Simulation summary

With r²SCAN, we obtain for the NiSi–F-terminated diamond (100) interface an interface energy E_int of -2.31 J/m2.